Simulation summary

When Hf2In2C in No. 166 is calculated with DFT-r2SCAN, the real relative permittivity (n² − k²) at 633 nm is 2.0 and the imaginary part of the dielectric constant at a wavelength of 633 nm is 20.

When CeMnAl2 in Cmcm is calculated with DFT-r2SCAN, the real relative permittivity (n² − k²) at 633 nm is 5.7 and the imaginary part of the dielectric constant at a wavelength of 633 nm is 22.